Calculated properties

We ran RPBE on HfGeO4 (Cmmm) and found that its hole eff. mass (directional harmonic avg.) is 1.761 m_e. When zinc-blende BP is calculated with GLLB-SC, the hole eff. mass (directional harmonic avg.) is 0.284 m_e. We ran GGA-PBEsol on CaLa2TiO6 (P21/c) (+1.5% uniaxial strain along [010], other dimensions held) (remark: doubtful) and found that its hole eff. mass (directional harmonic avg.) is 2.801 m_e. We ran GGA-PBEsol on tetragonal BaCs2I6Sn (P4/m, #83) and found that its hole eff. mass (directional harmonic avg.) is 0.394 m_e. When FLi (+0.5% uniaxial strain along [001]) is calculated with GGA-PBE (remark: doubtful), the hole eff. mass (directional harmonic avg.) is 2.397 m_e. We ran GGA-PBE on moissanite-6H (CSi) (+1.5% uniaxial strain along [0001]) and found that its hole eff. mass (directional harmonic avg.) is 0.733 m_e. When unstrained CSi (6H, P63mc) is measured, the hole mass is 1 m_e. When monoclinic ordered Si2.5Ge0.5N4 (Cc, #9) (+4.5% shear strain between [001] and [010]) is calculated with GFN1-xTB (tight binding), the hole eff. mass (directional harmonic avg.) is 2.441 m_e, the strain energy per atom is 6.005 meV atom⁻¹ and the σ_shear is 3.671 GPa. When monoclinic HgO3Si (C2/m, #12) is calculated with GGA-PBE, the hole eff. mass (directional harmonic avg.) is 1.411 m_e. We ran GGA-PBE on Na2Te (Fm-3m) and found that its hole eff. mass (directional harmonic avg.) is 0.648 m_e. We ran DFT-LDA on trigonal N2SiZn (P3m1, #156) (+2% biaxial strain in the (10-10) plane) and found that its hole eff. mass (directional harmonic avg.) is 0.618 m_e. We ran LDA (VWN) on cubic perovskite O3PbSn (Pm-3m, #221) (+2% uniaxial strain along [001]) (remark: doubtful) and found that its hole eff. mass (directional harmonic avg.) is 1.434 m_e. When rhombohedral BiLiSe2 (R-3m, #166) is calculated with vdW-DF-C09, the hole eff. mass (directional harmonic avg.) is 0.454 m_e.